Calculated properties

| Compound | Symmetry | Functional | Elastic constant C$_{11}$ [GPa] | Elastic constant C$_{12}$ [GPa] | Elastic constant C$_{13}$ [GPa] | Elastic constant C$_{22}$ [GPa] | Elastic constant C$_{23}$ [GPa] | Elastic constant C$_{33}$ [GPa] |
|---|---|---|---|---|---|---|---|---|
| V$_2$Te$_2$O$_9$ | P2$_1$/c | DFT-r2SCAN | 97.9 | 12.7 | 13.9 | 55.0 | 23.3 | 59.6 |